Calculations on migration of the Fe interstitial in β-Ga2O3 (triply positive, unpaired electrons: 5) with DFT-r2SCAN (remark: this method missed its lab check) yield a migration barrier (along [0 1 0]) of 0.69 eV.

With RPA+ on r²SCAN's orbitals, we obtain for migration of the K interstitial in zinc blende SeZn (singly positive) (remark: this method missed its lab check) a migration barrier (in all three dimensions) of 0.71 eV.

Calculations on migration of the Ar interstitial in zircon-type HfO4Si (space group I41/amd) (net charge 0) with DFT-r2SCAN yield a migration barrier (along [0 0 1]) of 0.02 eV and a upper bound on the migration barrier (in all three dimensions) of 2.84 eV.

With DFT-r2SCAN, we obtain for migration of the Ag interstitial in β-N4Si3 (space group P63/m) (singly positive) a migration barrier (along [0 0 1]) of 0.07 eV.

With DFT-r2SCAN, we obtain for N migration by the vacancy mechanism in WS2 (space group P63/mmc) (bulk 2H, on S's site, paired with a vacancy of S, charge -1) a migration barrier (within the (0 0 1) plane) of 3.24 eV and a top of the highest hop in which the guest moves of 3.24 eV.

Calculations on Ga migration by the vacancy mechanism in In2O3 (bixbyite, on In's site, paired with a vacancy of In, charge -3) with RPA+ on HSE06's orbitals (remark: this method missed its lab check) yield a migration barrier (in all three dimensions) of 1.91 eV.

With DFT-HSE06, we obtain for migration of the W interstitial in diamond-cubic Si (space group Fd-3m) (singly positive, unpaired electrons: 1) (remark: If the spin changes on the way, to 3 unpaired electrons, the barrier in r2SCAN could be as low as 2.05 eV; If the spin changes on the way, to 3 unpaired electrons, the barrier in HSE06 could be as low as 1.92 eV) a migration barrier (in all three dimensions) of 2.14 eV.

With HSE06 on a learned potential's paths, we obtain for Te vacancy migration in BiSb3Te6 (space group R-3m) (ion charge: -2, path: the easiest) a migration barrier of 0.93 eV.

Calculations on migration of the O interstitial in rock salt NTi (space group Fm-3m) with DFT-r2SCAN yield a migration barrier (in all three dimensions) of 1.32 eV.

Calculations on Ru migration by the interstitial mechanism in BN (zinc-blende, charge +2) with CCSD(T) embedded in RPA+ (remark: this method missed its lab check) yield a migration barrier (in all three dimensions) of 3.88 eV.

Calculations on migration of the Ni interstitial in wurtzite GaN (space group P63mc) (net charge 0) with DFT-HSE06 yield a migration barrier (within the (0 0 1) plane) of 0.88 eV.

Calculations on migration of the Ge interstitial in zinc blende TeZn (net charge 0) with DFT-r2SCAN (remark: The lowest form's or the saddle's largest moves, in the smaller cell and then in HSE06, add up to over 0.8 Å, so HSE06's value is less sure; this method missed its lab check) yield a migration barrier (in all three dimensions) of 0.45 eV.